First-principles data

1. Al3Si4Sb3 (Pc): r²SCAN+rVV10 cell volume (Z = 8) 2075 Å³
2. NbTaC$_{2}$ (R$\bar{3}$m): PBEsol cell volume (hexagonal axes) 131.8 Å³, number of formula units Z 3